{"formula": "Zr4CO3", "sg": "P2/m", "xc": "HSE06", "cell volume [Å³]": 97.19, "number of formula units Z": 1}
{"formula": "VNi3Se4", "sg": "P-43m", "xc": "r²SCAN", "cell volume [Å³]": 157.3, "number of formula units Z": 1}
{"formula": "rubidium bismuth sulfide (RbBiS₂)", "sg": "R3m", "xc": "HSE06", "cell volume (hexagonal axes, Z = 3) [Å³]": 346.5}
{"formula": "Cd2SnSe3", "sg": "P-3m1", "xc": "MACE-MPA-0 (machine-learned potential)", "cell volume (Z = 1) [Å³]": 150.1}
{"formula": "BiO2", "sg": "C2/c", "xc": "PET-OMat-S (machine-learned potential)", "cell volume [Å³]": 357.5, "number of atoms in the cell": 24}
{"formula": "ScNi", "sg": "Pm-3m", "xc": "LDA", "cell volume (Z = 1) [Å³]": 29.41}
{"formula": "intermetallic Ta₄AlSn", "sg": "I422", "xc": "r²SCAN", "cell volume [Å³]": 218.7, "number of formula units Z": 2}
{"formula": "ScInAlGaO₆", "sg": "R3", "xc": "vdW-DF-cx", "cell volume (hexagonal axes) [Å³]": 324.4, "number of atoms in the cell": 30}
{"formula": "NiAs-type RhBi", "sg": "P6₃/mmc", "xc": "r²SCAN", "cell volume (Z = 2) [Å³]": 84.08, "volume per atom [Å³]": 21.02}
{"formula": "barium thorium sulfide (Ba₂ThS₆)", "sg": "P4₂/nmc", "xc": "r2SCAN+rVV10", "cell volume (Z = 2) [Å³]": 484.0, "volume per atom [Å³]": 26.89}
{"formula": "PtRhTe3", "sg": "P63mc", "xc": "r2SCAN+D3", "cell volume (10 atoms) [Å³]": 226.9}
{"formula": "TiGe3O8", "sg": "C2/m", "xc": "vdW-DF2", "cell volume (Z = 2) [Å³]": 258.1}
{"formula": "barium hafnium zirconium selenide (Ba₂HfZrSe₆)", "sg": "P-3m1", "xc": "PET-MAD-S 1.6 (machine-learned potential)", "cell volume [Å³]": 286.9, "number of formula units Z": 1}
{"formula": "intermetallic RhCo₃", "sg": "Cmmm", "xc": "RPBE", "cell volume (8 atoms) [Å³]": 97.98}
{"formula": "β-Mg₃As₂", "sg": "P-3m1", "xc": "PBEsol+D3(BJ)", "cell volume (5 atoms) [Å³]": 100.6, "volume per atom [Å³]": 20.12}
{"formula": "zinc rhodium selenide (ZnRh₂Se₄)", "sg": "C2/m", "xc": "r²SCAN", "cell volume (Z = 2) [Å³]": 273.7}
{"formula": "potassium lead chloride (K₂PbCl₆)", "sg": "P-3", "xc": "r2SCAN+rVV10", "cell volume [Å³]": 248.0, "number of atoms in the cell": 9}
{"formula": "Ba₂Nb₅O₅N₄", "sg": "P4/mmm", "xc": "r²SCAN", "cell volume (Z = 1) [Å³]": 217.8}
{"formula": "chalcopyrite MgSiAs₂", "xc": "SevenNet-0 (machine-learned potential)", "cell volume (Z = 4) [Å³]": 386.2}
{"formula": "SiC₂N₄", "sg": "Pn-3m", "xc": "r²SCAN", "cell volume [Å³]": 292.9, "number of atoms in the cell": 14, "volume per atom [Å³]": 20.92}
{"formula": "Zr5Zn4Al", "sg": "P4/mmm", "xc": "HSE12s", "remark": "doubtful: it relaxed to a cell whose proportions differ from the given one's by over 8%", "cell volume [Å³]": 187.4, "number of formula units Z": 1, "volume per atom [Å³]": 18.74}
{"formula": "intermetallic ScAl₂", "sg": "P6₃/mmc", "xc": "r²SCAN", "cell volume [Å³]": 215.6, "number of atoms in the cell": 12, "volume per atom [Å³]": 17.97}
{"formula": "CsRbHCl", "sg": "R3m", "xc": "r2SCAN+D3(BJ)-ATM", "cell volume (hexagonal axes) [Å³]": 408.1, "number of atoms in the cell": 12}
{"formula": "tantalum vanadium carbide (TaV₂C₂)", "sg": "I4/mmm", "xc": "r²SCAN", "cell volume (10 atoms) [Å³]": 109.4}